{"formula": "Y6GaSb2", "sg": "P31m", "case": "neutral missing antimony atom, 27 atoms/cell", "xc": "PBEsol", "electronic DOS in a window of about ±0.4 eV centered on the Fermi energy [states/eV per atom]": 1.367}
{"formula": "Sc4ZrTaCo6", "sg": "I4/mmm", "xc": "HSE06", "electronic DOS in a window of about ±0.4 eV centered on the Fermi energy [states/eV per atom]": 0.336, "DOS spin polarization near E_F [%]": 33.09, "largest atomic spin magnetic moment [Bohr magnetons]": 1.609}